First-principles data

DFT-r2SCAN predicts that AlAu₄Ag₂Y (R3̄m, no. 166) has a states at Fermi level with spin-orbit coupling of 0.27 per eV per atom.
DFT-r2SCAN predicts that AlHoTeO₆ (P3̄1c, no. 163) (remark: 4f levels left out) has an energy above hull of 0.0 meV/atom, a density of 6.53 g/cm³ and a formation energy with spin-orbit coupling of -2.599 eV/atom.
r²SCAN+SOC predicts that the CuNpPO (100) surface (P4/nmm, no. 129) (3.7 Å film) has a work function of 4.2 eV.
r²SCAN with HSE06 band edges predicts that an interstitial hydrogen atom (Hᵢ) in YSO (Y₂SiO₅) (P2₁/c, no. 14) (in the growth that favours it most) has a formation energy with Fermi level at valence band top (charge +1) of -2.01 eV, a formation energy with Fermi level at valence band top (charge -1) of 6.30 eV and a formation energy with Fermi level at valence band top (charge -2) of 13.17 eV.
r²SCAN+rVV10 gives silver aluminium sulfide (AgAlS₂) (R3̄m, no. 166) a theoretical widest gap near the Fermi level of 2.061 eV and a theoretical gap between filled and empty levels of 2.061 eV. Measurements on AgAlS2 (chalcopyrite, I-42d) find a band gap of 3.13 eV.
r²SCAN+rVV10 predicts that the SiO₂/Si(001) interface, model with a dimer (remark: not checked against measurements) has a static permittivity of the film along the normal of 3.75.
DFT-r2SCAN gives cubic calcium metatantalate a mean electronic permittivity of 4.89.
DFT (LDA) gives SnCSi₆ (Pmm2, no. 25) a theoretical band gap of 0.0 eV.